Computed values

At the r²SCAN+SOC level, the (110) facet of Sn4AgSb5 [I4/mmm, no. 139] (12.0 Å thick layer) (remark: doubtful: it includes the strain energy of another functional's geometry) shows a surface energy σ of 0.27 J/m².
At the r²SCAN level, the (021) surface of Ta3CoB3 [Cmcm] shows a surface energy σ of 3.71 J/m².
At the r²SCAN level, the (116) facet of Al3Pd5 [I4/mmm, no. 139] (remark: perhaps lowered by a distortion) shows a surface energy σ of 1.48 J/m².
At the r²SCAN level, the (11-20) facet of Co4MnY [P6_3mc, no. 186] shows a surface energy σ of 1.82 J/m².